First-principles data

| Formula | Space group | Theory | Result |
|---|---|---|---|
| TaTiMoPt | I4/mmm | HSE06 | conventional cell volume 257.2 Å³; number of atoms in the cell 16 |
| SnSb3 | P-4m2 | r2SCAN | volume of the conventional unit cell 115.4 Å³; number of atoms in the cell 4 |
| TaNb3C2N2 | I4/mmm | PBEsol | unit-cell volume (16 atoms) 171.9 Å³ |
| Pd8TeS | P-4 | HSE06 | volume of the unit cell 159.0 Å³; number of atoms in the cell 10 |
| half-Heusler YNiSb | - | r2SCAN | unit-cell volume (12 atoms) 253.7 Å³ |
| Cd5S2Se2Te | R3m | HISS | unit cell volume (hexagonal axes) 677.9 Å³; number of atoms in the cell 30 |
| LiMnCrBr6 | R3 | r2SCAN | cell volume V (hexagonal axes) 689.0 Å³; number of atoms in the cell 27 |
| ZrHf2C3 | Immm | PBEsol | unit cell volume (Z = 2) 148.6 Å³ |
| Rb2NpPuBr8 | P-1 | r2SCAN+rVV10 | unit cell volume (12 atoms) 454.2 Å³ |
| Ru6Ir | P-3m1 | SevenNet-0 (machine-learned potential) | volume of the conventional unit cell (14 atoms) 197.1 Å³ |
| Cs2CaMgAs2 | P-4m2 | r2SCAN+rVV10 | volume of the unit cell 199.6 Å³; number of formula units Z 1; volume per atom 33.27 Å³ |
| Pt2CuSn4 | R-3m | r2SCAN | conventional cell volume (hexagonal axes) 438.7 Å³; number of formula units Z 3 |
| MoIrPt2 | C2/m | r2SCAN | unit cell volume (Z = 12) 716.2 Å³ |
| CdAtBr | P21/m | r2SCAN+rVV10 | unit-cell volume (Z = 2) 206.9 Å³ |
| LaPd7 | Fm-3m | r2SCAN | unit cell volume (Z = 4) 530.9 Å³ |
| Sc5Zr | Cm | r2SCAN | cell volume 295.1 Å³; number of atoms in the cell 12 |
| KLaNiN2 | Pnma | r2SCAN | volume of the conventional unit cell 1208 Å³; number of formula units Z 12 |
| Hf2Zr6ON | Fm-3m | MACE-MPA-0 (machine-learned potential) | cell volume V (40 atoms) 757.1 Å³; volume per atom 18.93 Å³ |
| TlCu(CN)2 | P4/mmm | r2SCAN | unit cell volume 120.1 Å³; number of formula units Z 1 |
| SnGe | I-4m2 | PBE | volume of the unit cell 95.31 Å³; number of atoms in the cell 4; volume per atom 23.83 Å³ |
| Hf2WMo2C5 | R-3m | PBEsol | cell volume (hexagonal axes) 328.1 Å³; number of atoms in the cell 30; volume per atom 10.94 Å³ |
| Nb2Mo2CN3 | P3m1 | PET-OMAD-S (machine-learned potential) | unit cell volume 83.08 Å³; number of atoms in the cell 8; volume per atom 10.38 Å³ |
| InAl4As5 | P21 | r2SCAN+rVV10 | cell volume (20 atoms) 473.2 Å³; volume per atom 23.66 Å³ |
| Zr6Ir7Ga16 | Fm-3m | r2SCAN | volume of the conventional unit cell (Z = 4) 1878 Å³ |